compound, space group, system, functional, remark, result
VNi, Pm-3m, -, DFT-r2SCAN, -, density of electronic states g(E) within roughly 0.2 eV on either side of the Fermi level 1.126 states/eV per atom; average Fermi velocity 3.084 10⁵ m/s; degree of spin polarisation around EF 9.30 %; maximum spin magnetic moment on a single atom 1.616 μ_B
Sc2Ir5AlSi2, "P4/mbm, No. 127", -, DFT-r2SCAN, -, "CIELAB lightness 77; CIELAB a* (+ red, − green) 1; b* (CIELAB color) 10; chroma C* 10"
SrCaSiO4, "P21/c, No. 14", disordered solid solution, DFT-HSE06, -, calculated SOC-corrected band gap 6.39 eV; calculated band-gap bowing 0.48 eV
NiPd3Ge2, "Ibam, No. 72", -, DFT-HSE06, -, calculated band gap 0.00 eV
Sr2AgO2F, "R-3m, No. 166", -, DFT-r2SCAN, -, G 15.5 GPa; Young's modulus E 42.8 GPa; Poisson's ratio 0.38; mass density 4.81 g/cm^3; bulk modulus B 58.9 GPa; elastic anisotropy index Aᵁ 0.16
Hf3Pd4Si4, Immm, -, HSE12s, "doubtful: the average over energy may be far from the value at the Fermi level itself, and can even change the other way", density of electronic states g(E) within roughly 0.4 eV on either side of the Fermi level 0.240 states/eV per atom
Ca2Hf3O8, "C2/m, No. 12", -, DFT-r2SCAN, -, highest phonon frequency ω_max 680 cm⁻¹; highest long-wavelength LO phonon frequency ωLO 674 cm⁻¹; mean vibrational frequency 341 cm⁻¹; Debye temperature from the mean phonon frequency 653 K; widest gap in the phonon density of states 0 cm⁻¹; zero-point energy (ZPE) 63.3 meV/atom
CuMnSb2Se5, "Cmc21, No. 36", -, r2SCAN+rVV10, -, average Bader volume per Cu atom 13.3 Å3; average Bader volume per Mn atom 11.7 Å3; average Bader volume per Sb atom 24.5 Å3; average Bader volume per Se atom 28.1 Å3
Ce5Si4, "P41212, No. 92", -, DFT-r2SCAN, -, average Bader volume per Ce atom 24.1 Å3; average Bader volume per Si atom 28.8 Å3
Y3RhPd2In2Sn, "Amm2, No. 38", -, DFT-r2SCAN, -, shortest Rh–Sn bond length 2.70 Å; shortest Rh–In bond length 2.77 Å; shortest Pd–Sn bond length 2.88 Å; shortest Y–Pd bond length 3.00 Å
P4/mmm MnIr(112) on Cmcm CaPtO3(110), -, -, r2SCAN+rVV10 with HSE06 band edges, this method failed a lab check: a barrier's change between two metals on one substrate, n-type barrier height 2.13 eV; p-type barrier height 0.98 eV
SnSb2Te4, R-3m, -, r2SCAN+rVV10, -, mean phonon frequency ⟨ω⟩ for Sn atoms 77 cm⁻¹; mean phonon frequency ⟨ω⟩ for Sb atoms 85 cm⁻¹; mean phonon frequency ⟨ω⟩ for Te atoms 87 cm⁻¹
Ba3NaMg4, P4/mmm, -, DFT-HSE06, -, density of electronic states g(E) within roughly 0.2 eV on either side of the Fermi level 0.657 states/eV per atom
LiSbO2, "C2/c, No. 15", -, DFT-r2SCAN, -, formation energy -1.70 eV atom⁻¹
Ti2SnN, "P63/mmc, No. 194", -, DFT-r2SCAN, -, G 80.8 GPa; Young's modulus E 203 GPa; Poisson's ratio 0.26; mass density 6.55 g/cm^3; bulk modulus B 140 GPa; elastic anisotropy index Aᵁ 0.05
CaZrGe2O7, C2, holes, HSE06 with spin–orbit coupling, -, 600 K Seebeck coefficient when doped to 1e+18 carriers per cubic centimeter 777 μV K⁻¹; 600 K Seebeck coefficient when doped to 1e+19 carriers per cubic centimeter 578 μV K⁻¹; 600 K Seebeck coefficient when doped to 1e+20 carriers per cubic centimeter 381 μV K⁻¹; 600 K Seebeck coefficient when doped to 1e+21 carriers per cubic centimeter 191 μV K⁻¹